1. monoclinic YNi₃ZnAl [P2/m, no. 10]: DFT-r2SCAN energy above hull 17 meV/atom, cohesive energy 4.34 eV/atom, states at Fermi level 0.58 per eV per atom, unenhanced Sommerfeld coefficient 8.16 mJ/(mol K²), density 6.81 g/cm³
2. orthorhombic Sc₅Rh₆Cu [Immm, no. 71]: DFT-r2SCAN energy above hull 0.0 meV/atom, cohesive energy 5.64 eV/atom, states at Fermi level 0.30 per eV per atom, unenhanced Sommerfeld coefficient 8.6 mJ/(mol K²), density 7.94 g/cm³
3. Cu2AuZn3 [Cmmm]: DFT-r2SCAN energy above hull 12 meV/atom, cohesive energy 2.74 eV/atom, states at Fermi level 0.25 per eV per atom, unenhanced Sommerfeld coefficient 3.60 mJ/(mol K²), density 10.6 g/cm³, formation energy with spin-orbit coupling -0.146 eV/atom
4. tetragonal CaAuZn₂Si [I4mm, no. 107]: DFT-r2SCAN energy above hull 0.0 meV/atom, cohesive energy 3.12 eV/atom, states at Fermi level 0.28 per eV per atom, unenhanced Sommerfeld coefficient 3.30 mJ/(mol K²), density 7.05 g/cm³, formation energy with spin-orbit coupling -0.509 eV/atom
5. monoclinic W₇Mo₅ [C2/m, no. 12]: DFT-r2SCAN energy above hull 6 meV/atom, cohesive energy 6.99 eV/atom, states at Fermi level 0.41 per eV per atom, unenhanced Sommerfeld coefficient 11.6 mJ/(mol K²), density 15.47 g/cm³, formation energy with spin-orbit coupling 0.005 eV/atom
6. tetragonal Ti₄MnIn₃ [P4/mmm, no. 123]: DFT-r2SCAN energy above hull 49 meV/atom, cohesive energy 3.86 eV/atom, states at Fermi level 0.60 per eV per atom, unenhanced Sommerfeld coefficient 11.36 mJ/(mol K²), density 6.97 g/cm³
7. monoclinic Pd₂Pt₄Cu [C2/m, no. 12]: DFT-r2SCAN energy above hull 37 meV/atom, cohesive energy 5.03 eV/atom, states at Fermi level 1.26 per eV per atom, unenhanced Sommerfeld coefficient 20.72 mJ/(mol K²), density 17.07 g/cm³, formation energy with spin-orbit coupling -0.062 eV/atom
8. orthorhombic TaVCo [Amm2, no. 38]: DFT-r2SCAN energy above hull 29 meV/atom, cohesive energy 5.95 eV/atom, states at Fermi level 0.87 per eV per atom, unenhanced Sommerfeld coefficient 6.15 mJ/(mol K²), density 11.68 g/cm³, formation energy with spin-orbit coupling -0.166 eV/atom
9. hexagonal BaPdSb [P6₃/mmc, no. 194]: r2SCAN+rVV10 energy above hull 0.0 meV/atom, cohesive energy 4.17 eV/atom, states at Fermi level 0.70 per eV per atom, unenhanced Sommerfeld coefficient 4.92 mJ/(mol K²), density 6.81 g/cm³, formation energy with spin-orbit coupling -1.016 eV/atom
10. tetragonal ThIr₂Zn₂ [P4/mmm, no. 123]: DFT-r2SCAN energy above hull 0.0 meV/atom, cohesive energy 5.28 eV/atom, states at Fermi level 0.38 per eV per atom, unenhanced Sommerfeld coefficient 4.50 mJ/(mol K²), density 13.45 g/cm³, formation energy with spin-orbit coupling -0.649 eV/atom
11. cubic YPdPt₄ [F4̄3m, no. 216]: DFT-r2SCAN energy above hull 0.0 meV/atom, cohesive energy 5.91 eV/atom, states at Fermi level 0.57 per eV per atom, unenhanced Sommerfeld coefficient 7.98 mJ/(mol K²), density 15.49 g/cm³, formation energy with spin-orbit coupling -0.739 eV/atom
12. CaNi2Sb2 [C2/m]: DFT-r2SCAN energy above hull 21 meV/atom, cohesive energy 3.83 eV/atom, states at Fermi level 0.47 per eV per atom, unenhanced Sommerfeld coefficient 5.50 mJ/(mol K²), density 6.60 g/cm³, formation energy with spin-orbit coupling -0.527 eV/atom
13. YNiRuSi2 [I-4m2]: DFT-r2SCAN energy above hull 15 meV/atom, cohesive energy 5.79 eV/atom, states at Fermi level 0.47 per eV per atom, unenhanced Sommerfeld coefficient 5.50 mJ/(mol K²), density 6.50 g/cm³
14. RhPtGe2 [P21/m]: DFT-r2SCAN energy above hull 0.0 meV/atom, cohesive energy 5.29 eV/atom, states at Fermi level 0.14 per eV per atom, unenhanced Sommerfeld coefficient 1.32 mJ/(mol K²), density 11.69 g/cm³, formation energy with spin-orbit coupling -0.554 eV/atom
15. Hf4CN2 [C2/m]: DFT-r2SCAN energy above hull 102 meV/atom, cohesive energy 7.47 eV/atom, states at Fermi level 0.25 per eV per atom, unenhanced Sommerfeld coefficient 4.13 mJ/(mol K²), density 13.19 g/cm³, formation energy with spin-orbit coupling -1.378 eV/atom
16. tetragonal Ta₅Fe₄P₄ [I4/m, no. 87]: DFT-r2SCAN energy above hull 29 meV/atom, cohesive energy 6.21 eV/atom, states at Fermi level 0.48 per eV per atom, unenhanced Sommerfeld coefficient 14.7 mJ/(mol K²), density 11.92 g/cm³, formation energy with spin-orbit coupling -0.671 eV/atom
17. orthorhombic ScPt₂Sn [Pmmn, no. 59]: DFT-r2SCAN energy above hull 74 meV/atom, cohesive energy 5.62 eV/atom, states at Fermi level 0.50 per eV per atom, unenhanced Sommerfeld coefficient 4.72 mJ/(mol K²), density 13.11 g/cm³, formation energy with spin-orbit coupling -0.919 eV/atom
18. rhombohedral TlMn₃I₈ [R3̄m, no. 166]: r2SCAN+U+rVV10 energy above hull 40 meV/atom, states at Fermi level 0.23 per eV per atom, unenhanced Sommerfeld coefficient 6.5 mJ/(mol K²), density 5.32 g/cm³, formation energy with spin-orbit coupling -0.700 eV/atom
19. hexagonal BaFe₂Al₉ [P6/mmm, no. 191]: DFT-r2SCAN energy above hull 0.0 meV/atom, cohesive energy 3.91 eV/atom, states at Fermi level 0.46 per eV per atom, unenhanced Sommerfeld coefficient 13.1 mJ/(mol K²), density 3.76 g/cm³ [measured: density 3.64 g/cm³ (single crystal, measured density)]
20. VNiPt4 [Cmmm]: DFT-r2SCAN energy above hull 0.0 meV/atom, cohesive energy 5.74 eV/atom, states at Fermi level 0.90 per eV per atom, unenhanced Sommerfeld coefficient 12.66 mJ/(mol K²), density 17.46 g/cm³, formation energy with spin-orbit coupling -0.387 eV/atom
21. HfCrAs [P-62m]: DFT-r2SCAN energy above hull 130 meV/atom, cohesive energy 4.88 eV/atom, states at Fermi level 0.63 per eV per atom, unenhanced Sommerfeld coefficient 4.41 mJ/(mol K²), density 10.36 g/cm³, formation energy with spin-orbit coupling -0.637 eV/atom
22. Hf4V2C3S3 [C2/c]: DFT-r2SCAN energy above hull 80 meV/atom, cohesive energy 6.78 eV/atom, states at Fermi level 0.27 per eV per atom, unenhanced Sommerfeld coefficient 7.7 mJ/(mol K²), density 9.43 g/cm³, formation energy with spin-orbit coupling -1.237 eV/atom
23. hexagonal Zr₃GaC₂ [P6₃/mmc, no. 194]: DFT-r2SCAN energy above hull 0.0 meV/atom, cohesive energy 6.77 eV/atom, states at Fermi level 0.24 per eV per atom, unenhanced Sommerfeld coefficient 3.42 mJ/(mol K²), density 6.46 g/cm³
24. La6Ge2TeSe3 [C2/m]: r2SCAN+rVV10 energy above hull 28 meV/atom, cohesive energy 5.51 eV/atom, states at Fermi level 0.35 per eV per atom, unenhanced Sommerfeld coefficient 10.0 mJ/(mol K²), density 6.17 g/cm³, formation energy with spin-orbit coupling -1.832 eV/atom
25. orthorhombic Sr₃PtAu₂ [Cmmm, no. 65]: DFT-r2SCAN energy above hull 66 meV/atom, cohesive energy 3.78 eV/atom, states at Fermi level 0.55 per eV per atom, unenhanced Sommerfeld coefficient 7.74 mJ/(mol K²), density 8.90 g/cm³, formation energy with spin-orbit coupling -0.759 eV/atom
26. tetragonal Ti₃Ir₂Pt [P4/mmm, no. 123]: DFT-r2SCAN energy above hull 24 meV/atom, cohesive energy 6.61 eV/atom, states at Fermi level 0.72 per eV per atom, unenhanced Sommerfeld coefficient 10.14 mJ/(mol K²), density 13.27 g/cm³, formation energy with spin-orbit coupling -0.940 eV/atom
27. orthorhombic Hf₂B₃ [Cmcm, no. 63]: DFT-r2SCAN energy above hull 7 meV/atom, cohesive energy 7.21 eV/atom, states at Fermi level 0.23 per eV per atom, unenhanced Sommerfeld coefficient 2.75 mJ/(mol K²), density 11.67 g/cm³, formation energy with spin-orbit coupling -0.957 eV/atom
28. tetragonal LaY₂SnC [P4/mmm, no. 123]: DFT-r2SCAN energy above hull 43 meV/atom, cohesive energy 5.29 eV/atom, states at Fermi level 0.46 per eV per atom, unenhanced Sommerfeld coefficient 5.45 mJ/(mol K²), density 5.89 g/cm³, formation energy with spin-orbit coupling -0.684 eV/atom
29. orthorhombic Ag₅GaAl₂ [Immm, no. 71]: DFT-r2SCAN energy above hull 94 meV/atom, cohesive energy 3.01 eV/atom, states at Fermi level 0.28 per eV per atom, unenhanced Sommerfeld coefficient 5.36 mJ/(mol K²), density 8.03 g/cm³
30. rhombohedral Ag₂MnAuBr₆ [R3, no. 146]: r2SCAN+U+rVV10 energy above hull 86 meV/atom, states at Fermi level 0.65 per eV per atom, unenhanced Sommerfeld coefficient 15.3 mJ/(mol K²), density 5.99 g/cm³, formation energy with spin-orbit coupling -0.519 eV/atom
31. Ti5Fe4In [P4/mmm]: DFT-r2SCAN energy above hull 29 meV/atom, cohesive energy 4.65 eV/atom, states at Fermi level 0.71 per eV per atom, unenhanced Sommerfeld coefficient 16.7 mJ/(mol K²), density 6.52 g/cm³
32. tetragonal Sr₂Rh₄PdSb₃ [P4̄m2, no. 115]: DFT-r2SCAN energy above hull 16 meV/atom, cohesive energy 4.40 eV/atom, states at Fermi level 0.79 per eV per atom, unenhanced Sommerfeld coefficient 18.5 mJ/(mol K²), density 8.29 g/cm³, formation energy with spin-orbit coupling -0.686 eV/atom